Computed values

Task: estimate the r2SCAN result for Gd$_3$MgAlS$_7$ (P6$_3$, no. 173) (at 300 kelvin).
Answer: cutoff frequency for 50% of the phonon heat transport 36 cm⁻¹ and cutoff frequency for 90% of the phonon heat transport 117 cm⁻¹

Q: What does r2SCAN give for GdPS (Pnma, no. 62) (at 600 kelvin)?
A: The cutoff frequency for 50% of the phonon heat transport is 64 cm⁻¹ and the cutoff frequency for 90% of the phonon heat transport is 146 cm⁻¹.

Q: What does r2SCAN give for Ca2V2O7 (C2/m) (at 300 K)?
A: The cutoff frequency for 50% of the phonon heat transport is 63 cm⁻¹ and the cutoff frequency for 90% of the phonon heat transport is 244 cm⁻¹.

Q: What does r2SCAN+U give for CoPt$_3$O$_6$ (Cmmm, no. 65) (at 300 kelvin)?
A: The cutoff frequency for 50% of the phonon heat transport is 75 cm⁻¹ and the cutoff frequency for 90% of the phonon heat transport is 185 cm⁻¹.

Task: estimate the r2SCAN result for beta-Cu$_2$V$_2$O$_7$ (at 300 kelvin).
Answer: cutoff frequency for 50% of the phonon heat transport 62 cm⁻¹

Q: What does r2SCAN give for Ag$_2$CuSbS$_4$ (I$\bar{4}$2m, no. 121) (at 300 kelvin)?
A: The cutoff frequency for 50% of the phonon heat transport is 35 cm⁻¹ and the cutoff frequency for 90% of the phonon heat transport is 110 cm⁻¹.

Task: estimate the r2SCAN result for BeGeAs$_2$ (I$\bar{4}$2d, no. 122) (at 300 kelvin).
Answer: cutoff frequency for 50% of the phonon heat transport 56 cm⁻¹ and cutoff frequency for 90% of the phonon heat transport 131 cm⁻¹

Task: estimate the r2SCAN+U result for CrZrO$_4$ (P2/c, no. 13) (at 300 kelvin).
Answer: cutoff frequency for 50% of the phonon heat transport 96 cm⁻¹ and cutoff frequency for 90% of the phonon heat transport 298 cm⁻¹

Q: What does r2SCAN+rVV10 give for ordered Ba$_{0.2}$Sr$_{0.8}$S (Immm, no. 71) (at 600 kelvin)?
A: The cutoff frequency for 50% of the phonon heat transport is 47 cm⁻¹ and the cutoff frequency for 90% of the phonon heat transport is 127 cm⁻¹.

Q: What does r2SCAN+rVV10 give for SrCaMgAsP (Cmc21) (at 600 K)?
A: The cutoff frequency for 50% of the phonon heat transport is 50 cm⁻¹ and the cutoff frequency for 90% of the phonon heat transport is 158 cm⁻¹.

Q: What does r2SCAN give for Nb$_3$Al$_2$C (P4$_1$32, no. 213) (at 600 kelvin)?
A: The cutoff frequency for 50% of the phonon heat transport is 91 cm⁻¹ and the cutoff frequency for 90% of the phonon heat transport is 170 cm⁻¹.

Task: estimate the r2SCAN result for RbAsO$_2$ (Pbcm, no. 57) (at 300 kelvin).
Answer: cutoff frequency for 50% of the phonon heat transport 49 cm⁻¹ and cutoff frequency for 90% of the phonon heat transport 321 cm⁻¹

Task: estimate the r2SCAN+U result for CoMnTeO6 (P42nm) (at 300 K).
Answer: cutoff frequency for 50% of the phonon heat transport 91 cm⁻¹ and cutoff frequency for 90% of the phonon heat transport 179 cm⁻¹

Q: What does r2SCAN give for Ba$_3$Cu$_3$Sc$_4$O$_{12}$ (I4/mcm, no. 140) (at 600 kelvin)?
A: The cutoff frequency for 50% of the phonon heat transport is 54 cm⁻¹ and the cutoff frequency for 90% of the phonon heat transport is 334 cm⁻¹.

Task: estimate the r2SCAN+U result for spinel CoRh$_2$O$_4$ (at 600 kelvin).
Answer: cutoff frequency for 50% of the phonon heat transport 89 cm⁻¹ and cutoff frequency for 90% of the phonon heat transport 201 cm⁻¹

Q: What does r2SCAN+rVV10 give for Sr$_5$P$_8$ (C2/m, no. 12) (at 600 kelvin)?
A: The cutoff frequency for 50% of the phonon heat transport is 58 cm⁻¹ and the cutoff frequency for 90% of the phonon heat transport is 122 cm⁻¹.

Task: estimate the r2SCAN result for ScNbO$_4$ (C2/m, no. 12) (at 600 kelvin).
Answer: cutoff frequency for 50% of the phonon heat transport 77 cm⁻¹ and cutoff frequency for 90% of the phonon heat transport 364 cm⁻¹

Q: What does r2SCAN+U give for MgMn$_2$O$_4$ (I4$_1$/a, no. 88) (at 600 kelvin)?
A: The cutoff frequency for 50% of the phonon heat transport is 86 cm⁻¹ and the cutoff frequency for 90% of the phonon heat transport is 224 cm⁻¹.

Q: What does r2SCAN+U give for Zn$_2$FeAl$_3$O$_8$ (R$\bar{3}$m, no. 166) (at 600 kelvin)?
A: The cutoff frequency for 50% of the phonon heat transport is 91 cm⁻¹ and the cutoff frequency for 90% of the phonon heat transport is 286 cm⁻¹.

Q: What does r2SCAN give for Mn$_3$Pt (P$\bar{4}$m2, no. 115) (at 600 kelvin)?
A: The cutoff frequency for 50% of the phonon heat transport is 76 cm⁻¹ and the cutoff frequency for 90% of the phonon heat transport is 195 cm⁻¹.

Q: What does r2SCAN give for Sc$_4$OsCl$_4$ (C2/c, no. 15) (at 600 kelvin)?
A: The cutoff frequency for 50% of the phonon heat transport is 51 cm⁻¹ and the cutoff frequency for 90% of the phonon heat transport is 143 cm⁻¹.

Q: What does r2SCAN+rVV10 give for CsCl-type CsBr (Pm$\bar{3}$m, no. 221) (at 300 kelvin)?
A: The cutoff frequency for 50% of the phonon heat transport is 36 cm⁻¹ and the cutoff frequency for 90% of the phonon heat transport is 66 cm⁻¹.

Task: estimate the r2SCAN result for NaYRuH$_6$ (F$\bar{4}$3m, no. 216) (at 600 kelvin).
Answer: cutoff frequency for 50% of the phonon heat transport 99 cm⁻¹ and cutoff frequency for 90% of the phonon heat transport 149 cm⁻¹

Task: estimate the r2SCAN result for Mg$_3$WN$_3$ (Cmcm, no. 63) (at 600 kelvin).
Answer: cutoff frequency for 50% of the phonon heat transport 74 cm⁻¹ and cutoff frequency for 90% of the phonon heat transport 280 cm⁻¹